DFT results

La3Pd2CuAl3 in P-62m by MACE-MPA-0 (machine-learned potential) → cell volume V 201.1 Å³, number of formula units Z 1
Mg2Ga in P-62m by DFT-r2SCAN → cell volume V (9 atoms) 177.0 Å³, volume per atom 19.67 Å³
BaZn2P2 in Pnma by DFT-r2SCAN → cell volume V 423.6 Å³, number of atoms in the cell 20, volume per atom 21.18 Å³
Hf2WC3 in I4/mmm by optB86b-vdW → cell volume V 139.5 Å³, number of atoms in the cell 12, volume per atom 11.62 Å³
Sr2WAgO6 in C2/m by DFT-PBEsol → cell volume V 272.9 Å³, number of formula units Z 2
CoFeVO5 in C2/c by r2SCAN+U → cell volume V 387.5 Å³, number of formula units Z 4
Y5AuGa2 in I4/mcm by DFT-r2SCAN → cell volume V (Z = 4) 825.0 Å³
K2AuTl in Cmcm by DFT-r2SCAN → cell volume V 582.9 Å³, number of atoms in the cell 16